First-principles data

r2SCAN predicts that GaFeTb₃S₇ (P6₃, no. 173) (at 300 K) has an a-axis lattice thermal conductivity of 0.66 W m-1 K-1, a lattice thermal conductivity along the b axis of 0.66 W m-1 K-1 and a LTC along the c-axis of 1.2 W m-1 K-1.
r2SCAN gives CaSnC₂O₆ (R3̄, no. 148) a formation energy per atom of -1.87 eV/atom.
r2SCAN+rVV10 predicts that a (100)-oriented surface of In₄HgTe₂Se (P2/m, no. 10) (HgSe termination above 2 In) has a workfunction of 4.72 eV.
r2SCAN with HSE06 band edges gives a Ti-on-Ta substitution in Ta₃NaO₈ (Ibam, no. 72) (site 8j at 0.24 0.26 0) a (+1/-1) defect level above the top of the valence band of 1.10 eV and a (+1/-1) defect level below the bottom of the conduction band of 3.13 eV.
r2SCAN predicts that Nb₃TiN₄ (Pm3̄m, no. 221) (remark: has imaginary modes; without LO-TO splitting) has a highest phonon wavenumber at q = 0 (without LO–TO splitting) of 495 1/cm.
r2SCAN gives CdP4 (P21/c) a cohesive energy E_coh of 3.07 eV/atom.
r2SCAN gives RuSbO₄ (I4₁md, no. 109) an electric field gradient (EFG) Vzz at ruthenium nuclei of -12.4 ×10²¹ V/m², an electric field gradient asymmetry η at the ruthenium nucleus of 0.69, a magnitude of CQ(Ru) of 138 MHz, a highest zero-field quadrupole resonance frequency of the Ru nuclei of 38.3 MHz, an electric field gradient (EFG) Vzz at antimony nuclei of -6.21 ×10²¹ V/m² and an electric field gradient asymmetry η at the antimony nucleus of 0.02.
r2SCAN gives CoIrFe₄Si₂ (P4̄m2, no. 115) a length of lattice vector a of 4.003 Å, a lattice parameter c of 5.737 Å, a calculated density of 9.584 g/cm^3 and an average nearest-neighbor distance ⟨dNN⟩ of 2.436 Å.
r2SCAN gives Mn13Fe3 (Amm2) a density of states N(E) averaged over approximately EF ± 0.4 eV of 0.730 states/eV per atom, a spin polarization near EF of -54.51 % and a largest atomic spin magnetic moment of 3.824 μB.
r2SCAN with spin–orbit coupling predicts that Al₂GeTe (I4̄2d, no. 122) has a Seebeck coefficient along a at zero doping and T = 600 K of -209 μV/K, a Seebeck coefficient along a at zero doping and T = 900 K of -150 μV/K and an undoped thermopower at 900 K with ∇T along c of 4 μV/K.
r2SCAN with HSE06 band edges predicts that N on Si's site in Ca5Si2N6 (C2/m) (site 4i at 0.35 0 0.93) (remark: further charges may be stable) has a number of unpaired electrons in the +1 charge state of 0.00, a number of unpaired electrons in the -1 charge state of 0.00 and a number of unpaired electrons in the -3 charge state of 2.
r2SCAN gives ZnBa₂Ge₃ (Fmmm, no. 69) a Ge 4p orbital occupancy per atom of 3.5 and an EF-referenced center of mass of the occupied Ge 4p partial DOS of -2.79 eV.